Task: estimate the DFT (LDA) result for SiSe$_2$ (P6$_3$mc, No. 186).
Answer: volume of the conventional unit cell (6 atoms) 124.8 Å³

Q: What does PBE+D3(BJ) give for alpha-AgF$_2$?
A: The volume of the conventional unit cell is 173.4 Å³ and the number of formula units Z is 4.